DFT results

CsAg2AsSe3S (space group Ama2); r²SCAN; unit cell volume: 1040 Å³; number of atoms in the cell: 32
monoclinic MgMnIn4Se3S5 (space group Cm, #8); PET-OMat-S (machine-learned potential); unit cell volume (28 atoms): 676.6 Å³
tetragonal Ta2O5 (space group I4/mmm, #139); GGA-PBEsol; unit cell volume: 259.4 Å³; number of formula units Z: 2
CuPt-ordered InGaSb2 (space group R3m, #160); GGA-PBEsol; unit cell volume (hexagonal axes, 12 atoms): 379.2 Å³; volume per atom: 31.60 Å³
hexagonal TiWN2 (space group P6_3/mmc, #194); GGA-PBEsol; unit cell volume (8 atoms): 77.04 Å³; volume per atom: 9.630 Å³
InSb; GGA-PBE; unit cell volume (8 atoms): 292.3 Å³; volume per atom: 36.54 Å³
triclinic GaC5NH5I3 (space group P-1, #2); r2SCAN+rVV10; unit cell volume (30 atoms): 551.4 Å³
Ni2Ta6C3S6 (space group P-3m1); r2SCAN+rVV10; unit cell volume (17 atoms): 246.7 Å³
rhombohedral K4NiP2 (space group R-3m, #166); r²SCAN (remark: not the ground state); unit cell volume (hexagonal axes, 21 atoms): 690.1 Å³
Ni3Ga2Al (space group P-3m1); GGA-PBEsol; unit cell volume: 70.82 Å³; number of atoms in the cell: 6
orthorhombic SiSn (space group Imm2, #44); GGA-PBE; unit cell volume: 332.7 Å³; number of formula units Z: 6
cubic NiCuGaAl (space group F-43m, #216); SCAN; unit cell volume: 194.8 Å³; number of formula units Z: 4